Computed values

r2SCAN + SOC run on monoclinic Cu2GeS3 (Cc), positive charge carriers (holes) (remark: The undoped crystal's own electrons and holes change the coefficient by 10 μV/K or more up to 10¹⁹ per cm³ at 600 K and up to 10¹⁹ at 900 K, and the second set's often at heavier doping and lower temperature too. Those values, of which some even have their sign reversed, hang on the gap, and on giving electrons and holes the same relaxation time. r2SCAN usually makes a gap too narrow. HSE06 gives these bands a gap of 1.20 eV) finished: peak relaxation-time-normalized power factor at room temperature with S at least 100 μV K⁻¹ in absolute value = 16 ×10¹⁰ W/(m K² s)
r2SCAN + SOC run on β-PbO, positive charge carriers (holes) finished: peak thermoelectric power factor per relaxation time at room temperature = 21 ×10¹⁰ W/(m K² s), peak thermoelectric power factor per relaxation time at 600 K = 42 ×10¹⁰ W/(m K² s), peak thermoelectric power factor per relaxation time at 900 K = 54 ×10¹⁰ W/(m K² s)